MACE-MPA-0 (machine-learned potential) gives IrCu2Al (I4/mmm) a conventional cell volume (8 atoms) of 105.1 Å³ and a volume per atom of 13.14 Å³.
PBEsol gives FeB-type ZrSi a volume of the unit cell (8 atoms) of 138.5 Å³.
r2SCAN predicts that YTiO₂N (P2₁2₁2₁) has a conventional cell volume of 228.8 Å³ and a number of atoms in the cell of 20.
optB86b-vdW predicts that Sn₃O₄ (C2/m) has a unit cell volume (Z = 2) of 232.4 Å³.